Calculated properties

Compound; Symmetry; Case; Theory; Result
Y₈GeAs₃Te₄; R3̄m; substitutional selenium impurity at the tellurium site (site 1 of 2), 1 in 8; r²SCAN; density of states within about 0.4 eV of the Fermi energy 0.321 states/eV per atom
LiGaCl₄; I4̄; -; r²SCAN+rVV10; "convex hull distance ΔE_hull 6 meV atom⁻¹; atomization energy per atom 3.31 eV per atom; crystal density 2.43 g cm⁻³"
C19H13N5O2; Cc; -; r²SCAN+rVV10; "density of states effective mass for electrons 13 mₑ; effective density of states for electrons at T = 300 K 1.2e+21 cm⁻³; energy offset of the second conduction band from the first 0.00 eV; hole effective mass mh* 11 mₑ; DOS effective mass m*_DOS (holes) 8.9 mₑ; VB effective density of states at 300 K 6.6e+20 cm⁻³"
C₇H₁₃Br₃OTe; P1̄; -; r²SCAN+rVV10; "avg. Bader vol. (C) 9.7 Å3; avg. Bader vol. (H) 6.3 Å3; avg. Bader vol. (O) 16.0 Å3; avg. Bader vol. (Te) 23.8 Å3; avg. Bader vol. (Br) 37.4 Å3"
Sr₂Sc₂CuAgTe₆; Amm2; -; HSE; mean nearest-neighbour (NN) distance of silver for a coordination number of 4 2.754 Å
pyrite CoS₂; -; neutral vacancy on the cobalt sublattice, Co-rich; r²SCAN; formation energy 1.6 eV
PdC6N4H8Cl2; P-1; -; r²SCAN+rVV10; "second-order elastic constant C44 10.6 GPa; second-order elastic constant C55 4.6 GPa; second-order elastic constant C66 3.7 GPa; second-order elastic constant C14 -0.3 GPa; second-order elastic constant C15 -2.0 GPa; second-order elastic constant C16 0.0 GPa"
MgZnSe (Mg content 62.2%); F4̄3m; random-alloy phase; HSE; "theoretical band gap with SOC 3.00 eV; theoretical band gap bowing parameter 0.42 eV"
AlTaO₄; C2/m; -; HSE; theoretical Eg^dir 6.11 eV
Ag₅Pd₃Al; Imm2; +1.2% biaxial strain in the (010) plane; r²SCAN; "density of states within about 0.2 eV of the Fermi energy 0.283 states/eV per atom; strain-induced change in total energy 2.339 meV atom⁻¹; average in-plane stress (σxx + σyy)/2 (tensile > 0) 2.019 GPa"
ScNbAs; Pnma; -; r²SCAN; "Sc 3d projected DOS at the Fermi level (states/eV per Sc atom) 0.51; Nb 4d projected DOS at the Fermi level (states/eV per Nb atom) 0.57; As 4s projected DOS at the Fermi level (states/eV per As atom) 0.006; As 4p projected DOS at the Fermi level (states/eV per As atom) 0.055"
Sr₂UHfP₄; P2/m; -; r²SCAN; theoretical band gap 0.0 eV